Simulation summary

compound	space group	case	method	remark	result
CuSbF5	C2/c, no. 15	-	r2SCAN+rVV10	-	formation energy relative to the convex hull 44 meV atom⁻¹; cohesion energy 3.81 eV/atom; density ρ 4.72 g/cc; energy of formation including the spin-orbit interaction -2.179 eV/atom
LiAc2Pt4Si3	P-4m2, no. 115	-	r2SCAN	-	interband ε_2 at 3 eV 6.5; interband ε_2 at 5 eV 7.9
Nb4AuGeC2	P-6m2, no. 187	-	r2SCAN	-	principal component of the electric field gradient at the germanium site -15.5 ×10²¹ V/m²; electric field gradient asymmetry η at the germanium nucleus 0.00; Ge quadrupolar coupling constant C_Q (absolute value) 73.4 MHz; highest Ge NQR frequency 12.2 MHz; electric field gradient asymmetry η at the carbon nucleus 0.00
C7H6CuN4	Cmcm	-	r2SCAN+rVV10	-	Pugh's ductility index (B/G) 2.82; longitudinal speed of sound 4.60 km s⁻¹; transverse speed of sound 2.26 km s⁻¹; average sound velocity 2.54 km s⁻¹; T_Debye 344 K; lower limit of lattice thermal conductivity 1.1 W m-1 K-1
CaYMg2Au4	R-3m, no. 166	-	r2SCAN	-	Re ε_r at 633 nm wavelength -13; dielectric loss factor ε″ at 633 nm wavelength 6.0
Ta3Al	Cmcm, no. 63	-	LDA	-	B_0 198 GPa
ZnTiSb2O6	P1, no. 1	-	r2SCAN	-	maximum Pockels coefficient r_max 21.4 pm/V; (n³r)_max 220 pm/V; max. EO figure of merit n³r/ε_r (ε_r parallel to the field) 9.05 pm/V
Pb4CdSnTe6	P-3m1, no. 164	-	PBEsol	-	average volume per atom 31.9 Å³ per atom
V3Au	Cmmm, no. 65	-	r2SCAN	-	electron-phonon resistivity at 300 K 51.8 micro-ohm cm
HfTi2Al5	I4/mmm, no. 139	-	isotropic Eliashberg theory in r2SCAN	-	isotropic Eliashberg T_c 0.0 K
NdSb2O4Cl	P4/mmm, no. 123	-	MACE-MPA-0 (machine-learned potential)	-	elastic stiffness constant C44 2.26 GPa; Poisson's ratio (Hill) 0.381; polycrystalline longitudinal sound velocity 4.108 km s⁻¹; transverse elastic wave velocity in the polycrystal 1.804 km s⁻¹; Debye temperature from elastic constants 238.1 K
Sc2US4	Cmcm	-	r2SCAN	-	average volume per atom 20.7 Å³ per atom
amorphous Ge17Se55Te28	-	-	r2SCAN+rVV10	a learned potential made the glass	isochoric specific heat capacity from harmonic phonons at 500 K 0.268 J g⁻¹ K⁻¹; isochoric specific heat capacity from harmonic phonons at 600 K 0.269 J g⁻¹ K⁻¹
V5NiPd4	P4/mmm, no. 123	-	r2SCAN+SOC	-	anisotropy constant K -0.074 MJ/m³; MCA energy -0.013 meV per magnetic atom
Np2NCl3	C2/m, no. 12	-	r2SCAN shifted to the HSE06 gap	-	calculated onset energy in excess of the band gap E_g 0.29 eV; photon energy at which the direct absorption coefficient reaches 10 μm⁻¹ 2.03 eV; absorption coefficient at 589 nm from direct transitions 13 per μm; ideal solar cell efficiency η (thickness L = 0.5 μm, direct absorption) 22.8 %
TlSnCl3	R-3	-	r2SCAN+rVV10	-	average Bader volume per Tl atom 31.0 Å^3; average Bader volume per Sn atom 28.6 Å^3; average Bader volume per Cl atom 31.9 Å^3
PdAgAl2	Fm-3m, no. 225	-	r2SCAN	-	average volume per atom 15.0 Å³ per atom
ZnSiAsP	Cc, no. 9	Nb_Si defect	r2SCAN with HSE06 band edges	-	ε(+1/0) − E_v 0.57 eV; donor ionization energy (+1/0) 1.24 eV; acceptor ionization energy (0/-1) 1.30 eV; E_c − ε(0/-1) 0.50 eV
SnPtS3Te	P3m1, no. 156	V_Te^{0} defect, supercell of 24 atoms	LDA (VWN)	-	density of states within about 0.4 eV of the Fermi energy 0.327 states/eV per atom
In3Ga4AlSb8	Pm, no. 6	In_Ga^{0} defect (site 4 of 4), supercell size: 32 atoms, reference: pure elements	r2SCAN	-	E_form 0.02 eV
KAcSeS	R3m, no. 160	-	r2SCAN+rVV10	-	Se 4p-band center vs. VBM (occupied states) -0.71 eV; n(S 3p) per atom summed over filled states 4.8; S 3p-band center vs. VBM (occupied states) -1.11 eV
2H-tungsten diselenide	P63/mmc, no. 194	O_Se–V_Se	HSE06	-	spin magnetic moment in the 0 charge state 0 μB; spin magnetic moment in the -1 charge state 1 μB
Y2NiRu3	R-3m	-	r2SCAN	-	resistivity temperature coefficient α at room temperature 0.36 % per K; ρ(77 K) 6.3 micro-ohm cm; resistivity of a 8 nm nanowire along the most favorable of the three axes at room temperature 41 micro-ohm cm; current-weighted average electron MFP ⟨ℓ⟩ at room temperature 6.8 nm; Drude relaxation time at room temperature 11 fs; electronic thermal conductivity from the Wiedemann–Franz law at room temperature 20 W m-1 K-1
Ti7WN8	Fm-3m, no. 225	-	r2SCAN	-	E_f -1.71 eV/atom